Simulation summary

tetragonal Ba2CuSbO6 (I4/mmm)
functional: r²SCAN
remark: has imaginary modes
most imaginary phonon frequency: -35 cm-1

FeBr2 (C2/m)
functional: r2SCAN+U+rVV10
remark: has imaginary modes
most imaginary phonon frequency: -148 cm-1
highest phonon frequency: 239 cm-1
highest longitudinal phonon frequency at gamma: 237 cm-1

monoclinic CaLaCuGaO5 (Cm)
functional: r²SCAN
remark: has imaginary modes
most imaginary phonon frequency: -77 cm-1
highest phonon frequency: 739 cm-1
highest longitudinal phonon frequency at gamma: 735 cm-1

orthorhombic Ba3O (Cmme)
functional: r2SCAN+rVV10
remark: has imaginary modes
most imaginary phonon frequency: -20 cm-1
highest phonon frequency: 411 cm-1

Ba4SrSn5O15 (P4/mmm)
functional: r²SCAN
remark: has imaginary modes
most imaginary phonon frequency: -92 cm-1
highest phonon frequency: 796 cm-1
highest longitudinal phonon frequency at gamma: 796 cm-1

cubic K3OBr (Pm-3m)
functional: r2SCAN+rVV10
remark: has imaginary modes
most imaginary phonon frequency: -21 cm-1
highest phonon frequency: 346 cm-1
highest longitudinal phonon frequency at gamma: 346 cm-1

monoclinic MgSnSiO5 (C2/c)
functional: r²SCAN
remark: has imaginary modes
most imaginary phonon frequency: -101 cm-1
highest phonon frequency: 1044 cm-1
highest longitudinal phonon frequency at gamma: 1044 cm-1

orthorhombic Ag2MgGaF7 (Imma)
functional: r²SCAN
remark: has imaginary modes
most imaginary phonon frequency: -18 cm-1
highest phonon frequency: 603 cm-1
highest longitudinal phonon frequency at gamma: 596 cm-1

orthorhombic GeVF4 (Pmn2_1)
functional: r2SCAN+U
remark: has imaginary modes
most imaginary phonon frequency: -54 cm-1
highest phonon frequency: 537 cm-1
highest longitudinal phonon frequency at gamma: 536 cm-1

orthorhombic CaYCuSeS2 (Cmcm)
functional: r²SCAN
remark: has imaginary modes
most imaginary phonon frequency: -21 cm-1
highest phonon frequency: 322 cm-1
highest longitudinal phonon frequency at gamma: 322 cm-1

tetragonal Rb2KInF6
functional: r²SCAN
remark: has imaginary modes
most imaginary phonon frequency: -15 cm-1
highest phonon frequency: 500 cm-1

tetragonal Ag4MnSe4 (I-42m)
functional: r²SCAN
remark: has imaginary modes
most imaginary phonon frequency: -37 cm-1